First-principles data

Calculations on Ga$_{4}$Pt$_{2}$ScY (space group Amm2) with r2SCAN meta-GGA yield an elastic constant (C44) of 48.7 GPa, an elastic constant (C55) of 70.2 GPa and an elastic constant (C66) of 90.4 GPa. With r2SCAN+SOC, we obtain for electrons in Sc3GaO6 (space group Cmc21) a Seebeck coefficient at 300 K (doping 1e+18 per cm³) of -779 μV/K, a Seebeck coefficient at 300 K (doping 1e+19 per cm³) of -581 μV/K, a Seebeck coefficient at 300 K (doping 1e+20 per cm³) of -383 μV/K and a Seebeck coefficient at 300 K (doping 1e+21 per cm³) of -190 μV/K. Calculations on GaScZn (space group P6$_{3}$mc) with r2SCAN meta-GGA yield a reflectance (450 nm) of 46 %, a reflectance (550 nm) of 51 %, a reflectance (633 nm) of 58 % and a reflectance (650 nm) of 60 %. Calculations on LaCuOTe (space group P4/nmm) with r2SCAN meta-GGA yield a hydrostatic bulk modulus of 70.5 GPa. With HSE06 hybrid DFT, we obtain for F on O's site next to Zr on Al's site in α-Al2O3 (space group R-3c) (remark: another spin is within 0.1 eV) a net spin moment (charge 0) of 0 μB. With r2SCAN+rVV10, we obtain for Cs$_{4}$Se$_{8}$Sm$_{3}$Tm (space group R$\bar{3}$m) a mean electron mass of 0.51 electron masses. With r2SCAN+rVV10, we obtain for the rhombohedral RbYS$_{2}$ (11$\bar{2}$0)/cubic Si (111) interface, fit 3 a shortest distance across of 2.25 Å. With r2SCAN meta-GGA, we obtain for NiRuSi$_{2}$Y (space group I$\bar{4}$m2) an electrons per atom (filled shells, Y 4d) of 2.2, a band centre from the Fermi level (filled shells, Y 4d) of -2.96 eV, an electrons per atom (filled shells, Ni 3d) of 8.8, a band centre from the Fermi level (filled shells, Ni 3d) of -2.60 eV, an electrons per atom (filled shells, Ru 4d) of 7.6 and a band centre from the Fermi level (filled shells, Ru 4d) of -2.98 eV. Calculations on CsCl-type sodium chloride with r2SCAN shifted to the HSE06 gap yield an onset of direct absorption at 10 per μm of 6.53 eV, a direct absorption at 589 nm of 0.00 per μm and an efficiency of an ideal solar cell 0.5 μm thick by direct absorption of 0.0 %. With HSE06 hybrid DFT, we obtain for TiNb2Ru4Al (space group R-3m) (R-3m order with 50% unlike pairs) a density of states within about 0.4 eV of the Fermi level of 0.274 states/eV per atom. Calculations on indium at the cadmium position in CdMgO$_{2}$ (space group R3m) (in the growth that favours it most) with r2SCAN with HSE06 band edges yield a formation energy with Fermi level in mid gap of -1.10 eV. With r2SCAN+rVV10, we obtain for Ba$_{2}$GePt (space group R3m) a colour CIELAB (L*) of 73, a colour CIELAB (a*) of 8, a colour CIELAB (b*) of 13 and a colour CIELAB (C*) of 15. With r2SCAN+D4, we obtain for Ag$_{3}$RbTe$_{2}$ (space group P$\bar{3}$m1) (+1.6% biaxial strain in the (0001) plane, other dimensions held) a static permittivity of 7.0. With derived from AMSET without the carriers' screening of phonons (r2SCAN's bands fitted to HSE06's, with spin-orbit coupling), and from the phonons' Boltzmann equation (r2SCAN+rVV10), we obtain for GeSe$_{4}$Sn$_{3}$ (space group Pm) (temperature: 300) a peak figure of merit with electrons at 900 K for the lattice scaled from 300 K of 1.88. With r2SCAN meta-GGA, we obtain for As$_{2}$CrFe (space group Pnnm) a field gradient Vzz (Cr) of -2.90 ×10²¹ V/m², a field gradient's asymmetry (Cr) of 0.31, a quadrupole coupling size (Cr) of 10.5 MHz, a highest NQR line (Cr) of 5.34 MHz, a field gradient Vzz (Fe) of -7.20 ×10²¹ V/m² and a field gradient's asymmetry (Fe) of 0.34. With r2SCAN meta-GGA, we obtain for Sm3BiO7 (space group Cmcm) a hole mass (along a) of 0.88 m_e, a hole mass (along b) of 3.3 m_e and a hole mass (along c) of 5.7 m_e.